Calculated properties

LaInS2 in I41/amd by optB86b-vdW -> unit cell volume (Z = 4) 438.9 Å³
GaHfN2F in P-6m2, #187 by DFT (PBE) -> unit cell volume (Z = 1) 62.18 Å³
GeSbTe2I in P-3m1, #164 by r²SCAN+D4 -> unit cell volume 330.4 Å³, number of formula units Z 2, volume per atom 33.04 Å³
Sc2BN3 in P-3m1, #164 by DFT (PBEsol) -> unit cell volume (6 atoms) 55.11 Å³
NiAs-type MoN in P63/mmc by r²SCAN+SOC -> unit cell volume (4 atoms) 40.20 Å³
PtZnSi in F-43m by SG4 -> unit cell volume (Z = 4) 193.3 Å³, volume per atom 16.11 Å³
InAlGa2P4 in Pmm2 by GFN1-xTB (tight binding) -> unit cell volume 182.9 Å³, number of formula units Z 1
HgZnS2 in Pmn2_1, #31 by r2SCAN meta-GGA -> unit cell volume 179.9 Å³, number of atoms in the cell 8
In3BN3P in P3m1 by DFT (PBEsol) -> unit cell volume 117.4 Å³, number of atoms in the cell 8
Sr4Ir6O19 in I23, #197 by r2SCAN meta-GGA -> unit cell volume 797.5 Å³, number of formula units Z 2
Y2SiO5 in P21/c by r2SCAN meta-GGA -> unit cell volume 399.7 Å³, number of formula units Z 4, volume per atom 12.49 Å³
Ca2Ni4AlSn3 in P-4m2, #115 by r2SCAN meta-GGA -> unit cell volume 189.0 Å³, number of atoms in the cell 10
CoCuP in P4/nmm, #129 by r2SCAN meta-GGA -> unit cell volume (Z = 2) 70.74 Å³
In4GaPSb4 in Cm, #8 by DFT (PBEsol) -> unit cell volume 626.7 Å³, number of atoms in the cell 20
MgHg2Te3 in P3m1, #156 by DFT (PBEsol) -> unit cell volume 410.7 Å³, number of atoms in the cell 12
In2Te3 in F-43m by r²SCAN+D3(BJ) -> unit cell volume 6474 Å³, number of formula units Z 36